Q: What does r²SCAN+rVV10 give for TlSrHoCl6 (P-31c)?
A: The volume is 32.2 Å³ per atom.

Task: estimate the r2SCAN result for Ca2Pd2In (Cmmm).
Answer: electrons per atom (filled shells, Pd 4d) 9.6, band centre from the Fermi level (filled shells, Pd 4d) -2.88 eV, electrons per atom (filled shells, In 5s) 1.6, band centre from the Fermi level (filled shells, In 5s) -5.31 eV, electrons per atom (filled shells, In 5p) 2.5 and band centre from the Fermi level (filled shells, In 5p) -1.80 eV

Task: estimate the HSE06 result for the Be-C pair (Be_Al–C_As) in B3 aluminium arsenide (remark: Be_Al–C_As(0) may not be converged).
Answer: binding energy (positive if they attract) (Fermi level at the valence band's top) -0.24 eV and binding energy (positive if they attract) (between neutral defects) -0.24 eV

Task: estimate the r2SCAN result for Sr2CuAu3Al4 (P-4m2).
Answer: states at the Fermi level 0.46 per eV per atom

Task: estimate the r2SCAN result for Ti2MnNiIr2Ga2 (P-4m2).
Answer: colour CIELAB (L*) 77, colour CIELAB (a*) 1, colour CIELAB (b*) 0.00 and colour CIELAB (C*) 1

Task: estimate the vdW-DF-cx result for Cs2CaMn2Te4 (C2/m) ((010) in-plane biaxial strain of +2.4%).
Answer: magnetic moment 0.00 μB per atom

Q: What does r2SCAN give for TlRu(SO4)2 (R-3)?
A: The formation energy is -1.30 eV per atom.

Q: What does LDA give for gallium(III) antimonide (I-4m2) (remark: doubtful: it includes the strain energy of another functional's geometry)?
A: The energy relative to the wurtzite structure is 135.1 meV/atom.

Q: What does r2SCAN give for the (112) surface of LaPd2Ga2 (P4/nmm)?
A: The surface energy is 1.08 J/m².

Task: estimate the r2SCAN result for Mg5S4Te (I-4m2) ((001) in-plane biaxial strain of -1%).
Answer: lowest optical phonon at the zone centre (negative if imaginary) 52.50 cm⁻¹, mean electronic relative permittivity 4.081, long-wavelength refractive index (mean over directions) 2.020 and birefringence (extraordinary less ordinary index) -0.002

Q: What does r2SCAN give for the (001) face of YCuSi2 (Cmcm)?
A: The work function is 3.97 eV.

Task: estimate the HSE03 result for RuCoNiAl3 (P4mm).
Answer: lowest optical phonon at the zone centre (negative if imaginary) 138.2 cm⁻¹

Task: estimate the HSE06 result for Pd2AuSe3 (P-3m1).
Answer: calculated band gap 0.00 eV

Q: What does HSE06 give for the (110) face of zircon-type holmium(III) arsenate (5.0 Å thin film)?
A: The magnetic moment is 0.67 μB per atom.

Q: What does r²SCAN+U+rVV10 give for Rb3Ag2MnCl9 (P-3m1)?
A: The formation energy is -1.50 eV per atom.

Task: estimate the r2SCAN result for YRhPt4 (Cmmm).
Answer: interband ε2 (3 eV) 12 and interband ε2 (5 eV) 7.3

Task: estimate the r2SCAN result for BaAgMnSe3 (P2_1/m).
Answer: states at the Fermi level per eV per atom of its element (Ag 4d) 0.084, states at the Fermi level per eV per atom of its element (Ba 5d) 0.063, states at the Fermi level per eV per atom of its element (Mn 3d) 0.21 and states at the Fermi level per eV per atom of its element (Se 4p) 0.36

Q: What does r2SCAN give for Co2InGe (Fm-3m)?
A: The density is 9.36 g/cm³, the energy above competing phases is 257 meV/atom, the cohesive energy is 3.73 eV/atom and the states at Fermi level is 0.36 per eV per atom.

Task: estimate the r2SCAN result for Sc2BiS (R-3m).
Answer: formation energy -1.39 eV per atom

Task: estimate the r²SCAN+rVV10 and r²SCAN result for CaBi2Te4 (R-3m).
Answer: electron Frohlich coupling 0.569, electron polaron binding 8.9 meV, electron polaron mass 0.20 m_e, hole Frohlich coupling 0.793, hole polaron binding 12 meV and hole polaron mass 0.41 m_e

Q: What does r2SCAN give for CuBeAsO4 (I-4)?
A: The mean Bader charge (Cu) is 0.76 e, the mean Bader charge (Be) is 1.76 e, the mean Bader charge (As) is 2.84 e and the mean Bader charge (O) is -1.34 e.

Task: estimate the HSE06 result for PdV2Se6 (C2/m).
Answer: calculated band gap 0.00 eV

Q: What does PBEsol+DMFT at 600 K with J = 0.62 eV and a fixed double counting, paramagnetic give for MnNb7S4 (P4mm) (j: 0.62, double counting: fixed, bands: pbesol, kelvin: 600)?
A: The paramagnet's gap by DMFT is 0.0 eV, the mass enhancement by DMFT is 1.54, the electronic heat capacity coefficient γ by DMFT, per formula unit is 38.9 mJ/(mol K²), the paramagnet's largest lasting local moment along one axis by DMFT is 1.36 μB and the largest instantaneous local moment along one axis by DMFT is 2.33 μB.

Q: What does r2SCAN give for LaNi4Sb12 (Im-3)?
A: The bulk modulus is 79 GPa.